Computed values

According to r2SCAN meta-GGA, tetragonal NiPdPt6 [P4/mmm, no. 123] has a spin polarization at EF of -26 %.

According to DFT (PBEsol), hexagonal CoNi5 [P-62m, no. 189] has a total magnetic moment per atom of 0.8 μB/atom.